When tungstia (WO3) [P6_322] is calculated with DFT-r2SCAN, the volume of the conventional unit cell is 95.14 Å³, the number of atoms in the cell is 8 and the volume per atom is 11.89 Å³.

When HfTiAu [P4/nmm] is calculated with HISS+SOC, the volume of the conventional unit cell (6 atoms) is 110.5 Å³.

When Sc4AsPS2 [P2/m] is calculated with DFT-r2SCAN, the volume of the conventional unit cell is 149.8 Å³ and the number of formula units Z is 1.

We ran PET-OMat-S (machine-learned potential) on Zr6CuGa2 [P-62m] (remark: doubtful: it relaxed to a cell whose proportions differ from the given one's by over 8%) and found that its volume of the conventional unit cell (9 atoms) is 182.3 Å³ and its volume per atom is 20.26 Å³.

When SrPtNi [Imma] is calculated with vdW-DF3-opt1, the volume of the conventional unit cell (Z = 4) is 214.8 Å³ and the volume per atom is 17.90 Å³.

When CaFeOS [Cmc2_1] is calculated with MACE-MPA-0 (machine-learned potential) (remark: doubtful: it relaxed to a cell whose proportions differ from the given one's by over 8%), the volume of the conventional unit cell (16 atoms) is 291.5 Å³.

We ran r2SCAN+rVV10 on K2AgSb [P6_3/mmc] and found that its volume of the conventional unit cell is 253.2 Å³ and its number of formula units Z is 2.

When Ni2BeAl [Fm-3m] is calculated with DFT-r2SCAN, the volume of the conventional unit cell (Z = 4) is 165.6 Å³ and the volume per atom is 10.35 Å³.

When Cl2O [Imm2] is calculated with rev-vdW-DF2, the volume of the conventional unit cell is 142.9 Å³, the number of formula units Z is 2 and the volume per atom is 23.81 Å³.

When tetragonal rutile tin(IV) oxide is calculated with optB86b-vdW, the volume of the conventional unit cell (6 atoms) is 74.25 Å³ and the volume per atom is 12.38 Å³.

When tungsten(V) fluoride (WF5) [C2/c] is calculated with optB88-vdW, the volume of the conventional unit cell is 304.4 Å³, the number of atoms in the cell is 24 and the volume per atom is 12.68 Å³.

We ran DFT-PBEsol on 4H hexagonal metallic silver and found that its volume of the conventional unit cell (4 atoms) is 66.63 Å³ and its volume per atom is 16.66 Å³.

We ran PET-MAD-S 1.6 (machine-learned potential) on zirconium digermanide (ZrGe2) [P2_1/m] and found that its volume of the conventional unit cell (6 atoms) is 110.0 Å³ and its volume per atom is 18.34 Å³.

We ran SevenNet-l3i5 (machine-learned potential) on Ti3VO8 [Immm] and found that its volume of the conventional unit cell is 254.7 Å³ and its number of formula units Z is 2.

We ran DFT-PBEsol on body-centered cubic molybdenum and found that its volume of the conventional unit cell (2 atoms) is 30.67 Å³.

We ran optB88-vdW on Zr3Ir2Cu [Cmmm] and found that its volume of the conventional unit cell is 211.2 Å³, its number of formula units Z is 2 and its volume per atom is 17.60 Å³.

When BiIrS [P213] is calculated with r2SCAN+rVV10, the volume of the conventional unit cell is 233.9 Å³ and the number of formula units Z is 4.

We ran PET-OMat-S (machine-learned potential) on double perovskite Ba2ZnMoO6 and found that its volume of the conventional unit cell is 553.4 Å³ and its number of atoms in the cell is 40.

When cinnabar cadmium(II) telluride is calculated with PET-MAD-S 1.6 (machine-learned potential), the volume of the conventional unit cell is 188.3 Å³ and the number of formula units Z is 3.

When HfAu2 [I4/mmm] is calculated with OFR2, the volume of the conventional unit cell (6 atoms) is 107.9 Å³ and the volume per atom is 17.99 Å³.

We ran DFT-PBEsol on SrSn2 [C2/m] and found that its volume of the conventional unit cell is 191.9 Å³ and its number of formula units Z is 2.

When IrNi2Si6 [P-3m1] is calculated with SCAN, the volume of the conventional unit cell (Z = 1) is 123.1 Å³.

When Hf2SiAsTe2 [P-4m2] is calculated with r2SCAN+rVV10, the volume of the conventional unit cell is 137.6 Å³ and the number of formula units Z is 1.

When Sr2Ag4SnSb3 [P-4m2] is calculated with r2SCAN+rVV10, the volume of the conventional unit cell is 255.1 Å³ and the number of formula units Z is 1.

When WPtTe4 [Cm] is calculated with rev-vdW-DF2, the volume of the conventional unit cell is 314.3 Å³ and the number of formula units Z is 2.

When Gd2Pd2Pb [P4/mbm] is calculated with DFT-PBEsol, the volume of the conventional unit cell (10 atoms) is 221.9 Å³.

When Ca3Ga4Se4S5 [P-3m1] is calculated with r2SCAN+rVV10, the volume of the conventional unit cell (Z = 1) is 384.3 Å³.

We ran DFT-r2SCAN on MnAuSn [F-43m] and found that its volume of the conventional unit cell is 255.4 Å³, its number of atoms in the cell is 12 and its volume per atom is 21.28 Å³.

We ran DFT (LDA) on In2GaB6 [R-3m] and found that its volume of the conventional unit cell (hexagonal axes) is 286.9 Å³ and its number of formula units Z is 3.

We ran DFT-HSE06 on Cs2ThF6 [P-3m1] and found that its volume of the conventional unit cell (9 atoms) is 203.5 Å³.

We ran PET-OMAD-S (machine-learned potential) on sulfurous anhydride (SO2) [Ama2] and found that its volume of the conventional unit cell (Z = 4) is 177.9 Å³.

We ran DFT-r2SCAN on Li2CuN [Pnma] and found that its volume of the conventional unit cell is 170.2 Å³ and its number of atoms in the cell is 16.